Simulation summary

Task: estimate the r²SCAN+U shifted to the HSE06 gap result for FrTlNiF6 (space group Imma).
Answer: a-axis refractive index at 589 nm 1.64, nb(589 nm) 1.60 and index of refraction for c-polarized light (589 nm) 1.62

Task: estimate the r²SCAN shifted to the HSE06 gap result for Na2ZrGe2O7 (space group P-1).
Answer: index of refraction at 16° to the b-axis for a wavelength of 589 nm 1.73, index of refraction at 589 nm for light polarized 26° from the c-axis 1.76 and refractive index at 589 nm in a direction 27° from the a axis 1.78

Q: What does r²SCAN+rVV10 shifted to the HSE06 gap give for monoclinic KSbCl4 (space group C2/c, no. 15)?
A: The nb(589 nm) is 1.86, the refractive index at 589 nm nearly normal to the ab plane is 1.95 and the refractive index at 589 nm in a direction 5° from the a axis is 2.06.

Q: What does r²SCAN shifted to the HSE06 gap give for monoclinic K3Sr2NpO6 (space group C2/m, no. 12)?
A: The refractive index at 589 nm nearly normal to the ab plane is 1.77, the refractive index at 589 nm in a direction 7° from the a axis is 1.81 and the nb(589 nm) is 1.82.